Simulation summary

| crystal | space group | lab value | theory | result |
|---|---|---|---|---|
| SnI4 (tin(IV) iodide) | No. 215 | SnI4 (Pa-3): density = 4.46 g/cm³ (288 to 298 K), cohesive energy = 1.91 eV per atom (heats of formation) | r2SCAN+rVV10 | ρ_calc 4.62 g/cc; decomposition energy ΔEd (compound minus competing phases) 31 meV/atom; cohesive energy Ec 2.23 eV atom⁻¹ |
| AcPaO4 | No. 166 | - | r2SCAN meta-GGA | ρ_calc 9.69 g/cc |
| NaLaCu2P2 | P-3m1 | - | r2SCAN meta-GGA | ρ_calc 5.09 g/cc; decomposition energy ΔEd (compound minus competing phases) -12 meV/atom; cohesive energy Ec 4.09 eV atom⁻¹; density of states at the Fermi level 0.11 per eV per atom |
| Cs3LaF6 | No. 12 | - | r2SCAN meta-GGA | ρ_calc 4.23 g/cc; decomposition energy ΔEd (compound minus competing phases) 30 meV/atom; cohesive energy Ec 4.64 eV atom⁻¹ |
| K2PdBr3F | Amm2 | - | r2SCAN meta-GGA | ρ_calc 3.72 g/cc; decomposition energy ΔEd (compound minus competing phases) 18 meV/atom; cohesive energy Ec 3.11 eV atom⁻¹ |
| Na3VO4 (sodium orthovanadate) | No. 31 | Na3VO4 (cubic): density = 2.722 g/cm³ | r2SCAN meta-GGA | ρ_calc 2.60 g/cc; decomposition energy ΔEd (compound minus competing phases) -101 meV/atom; cohesive energy Ec 4.75 eV atom⁻¹ |
| RbNiCl3 (rubidium nickel chloride) | No. 221 | - | r2SCAN+U+rVV10 | ρ_calc 3.68 g/cc |
| tetragonal RbCrF3 perovskite | - | - | r2SCAN meta-GGA | ρ_calc 4.23 g/cc; cohesive energy Ec 4.26 eV atom⁻¹ |
| EuOs2P2 | I4/mmm | - | r2SCAN meta-GGA | ρ_calc 11.18 g/cc; decomposition energy ΔEd (compound minus competing phases) -56 meV/atom; cohesive energy Ec 5.83 eV atom⁻¹; density of states at the Fermi level 0.47 per eV per atom |
| CsPdPtSe3 | No. 12 | - | r2SCAN+rVV10 | ρ_calc 6.70 g/cc; decomposition energy ΔEd (compound minus competing phases) 31 meV/atom; cohesive energy Ec 3.96 eV atom⁻¹ |
| KRu4O8 | I4/m | - | r2SCAN meta-GGA | ρ_calc 6.17 g/cc; decomposition energy ΔEd (compound minus competing phases) -36 meV/atom; cohesive energy Ec 5.00 eV atom⁻¹; density of states at the Fermi level 0.30 per eV per atom |
| (PH4)(PF3)2(PO2F2) | No. 5 | - | r2SCAN+rVV10 | ρ_calc 2.23 g/cc; decomposition energy ΔEd (compound minus competing phases) 61 meV/atom; cohesive energy Ec 3.87 eV atom⁻¹ |
| BaH2B2O3 | No. 157 | - | DFT (PBE) | ρ_calc 4.24 g/cc; decomposition energy ΔEd (compound minus competing phases) 17 meV/atom; cohesive energy Ec 5.43 eV atom⁻¹ |
| CsCaAuHg3 | No. 156 | - | r2SCAN meta-GGA | ρ_calc 8.51 g/cc; decomposition energy ΔEd (compound minus competing phases) 38 meV/atom; cohesive energy Ec 1.71 eV atom⁻¹; density of states at the Fermi level 0.54 per eV per atom |
| NaSiH3 (sodium silanide) | No. 62 | - | DFT (PBE) | ρ_calc 1.42 g/cc; decomposition energy ΔEd (compound minus competing phases) 30 meV/atom; cohesive energy Ec 2.54 eV atom⁻¹ |
| PbAl2S4 | No. 66 | PbAl2S4 (tetragonal): density = 4.05 g/cm³ (X-ray density) | r2SCAN+rVV10 | ρ_calc 4.03 g/cc; decomposition energy ΔEd (compound minus competing phases) 13 meV/atom; cohesive energy Ec 4.39 eV atom⁻¹ |
| double perovskite Sr2CrOsO6 | No. 148 | - | r2SCAN+U | ρ_calc 7.16 g/cc |
| CuZn3RhO5 | No. 156 | - | r2SCAN meta-GGA | ρ_calc 6.23 g/cc; decomposition energy ΔEd (compound minus competing phases) 19 meV/atom; cohesive energy Ec 4.08 eV atom⁻¹ |
| Cs3CrO4Cl | No. 140 | - | r2SCAN meta-GGA | ρ_calc 3.83 g/cc; decomposition energy ΔEd (compound minus competing phases) 71 meV/atom; cohesive energy Ec 4.14 eV atom⁻¹ |
| HgBeO2 | No. 66 | - | r2SCAN+rVV10 | ρ_calc 6.15 g/cc; cohesive energy Ec 4.10 eV atom⁻¹ |
| hexagonal strontium aluminate | No. 182 | - | r2SCAN meta-GGA | ρ_calc 3.49 g/cc; decomposition energy ΔEd (compound minus competing phases) 44 meV/atom; cohesive energy Ec 6.18 eV atom⁻¹ |
| As2O3 | Cc | As2O3 (cubic, Fd-3m): density = 3.86 g/cm³; As2O3 (arsenolite, Fd-3m): cohesive energy = 4.1007 eV per atom (0 K) | r2SCAN+rVV10 | ρ_calc 4.14 g/cc; decomposition energy ΔEd (compound minus competing phases) 8 meV/atom; cohesive energy Ec 4.22 eV atom⁻¹ |
| ReZn | R-3m | - | r2SCAN meta-GGA | ρ_calc 14.62 g/cc; cohesive energy Ec 4.27 eV atom⁻¹; density of states at the Fermi level 0.54 per eV per atom |
| (C4H8O2)(Cl2) | C2/m | - | r2SCAN meta-GGA | ρ_calc 1.54 g/cc; decomposition energy ΔEd (compound minus competing phases) 311 meV/atom; cohesive energy Ec 3.90 eV atom⁻¹ |